Calculated properties

1. InGaAlP₃ (P3m1): PBEsol volume per atom 21.9 Å³ per atom
2. SrAlPbH (P3m1): r2SCAN volume per atom 23.1 Å³ per atom